First-principles data

[DFT (r2SCAN)] MoPt₆In in P4/mmm, no. 123: sizes of spin moments (with spin-orbit coupling, Mo) = 0.88 μB, net spin moment (with spin-orbit coupling) = 1.12 μB per formula unit
[r²SCAN+rVV10] KGaSb4 in Pnma, temperature: 300: lattice thermal conductivity along c at 300 K by the Boltzmann equation in r2SCAN = 0.69 W/(m K)
[DFT (r2SCAN)] Zr5Ru4Ir in P4/mmm: shear modulus = 79.6 GPa, Young's modulus = 210 GPa, Poisson ratio = 0.32, density = 10 g/cm³, hydrostatic bulk modulus = 195 GPa, universal anisotropy index = 0.19
[r²SCAN+rVV10 with HSE06 band edges] ScPt₃(100) (Pm3̄m)/BiOBr(001) (P4/nmm) (remark: this method failed a lab check: a barrier's change between two metals on one substrate): electron barrier = -0.447 eV, hole barrier = 3.24 eV
[r²SCAN+rVV10] 90.1SiO₂·9.9B₂O₃ glass (remark: a learned potential made the glass): density = 2.126 g/cm³, Young's modulus = 55.777 GPa, mean coordination of the cations = 3.814, mean bond length = 1.583 Å, formation energy = -2.897 eV/atom
[DFT (r2SCAN)] GdNiGe in Pnma, no. 62: volume = 18.0 Å³/atom
[DFT (r2SCAN)] V₇Al in Cmmm, no. 65: width of hyperbolic range = 0.00 eV, mean interband ε2 from 800 to 2500 nm = 59
[r²SCAN + spin-orbit coupling] Ba₂ZrTaS₆ in P2₁/c, no. 14, conduction electrons (remark: The undoped crystal's own electrons and holes change the coefficient by 10 μV/K or more up to 10²¹ per cm³ at 300 K, up to 10²¹ at 600 K and up to 10²¹ at 900 K, and the second set's often at heavier doping and lower temperature too. Those values hang on the overlap, and on giving electrons and holes the same relaxation time. r2SCAN can close a real gap. HSE06 gives these bands no gap): Seebeck coefficient at 300 K (doping 1e+18 per cm³) = -10 μV/K, Seebeck coefficient at 300 K (doping 1e+19 per cm³) = -10 μV/K, Seebeck coefficient at 300 K (doping 1e+20 per cm³) = -10 μV/K, Seebeck coefficient at 300 K (doping 1e+21 per cm³) = -8 μV/K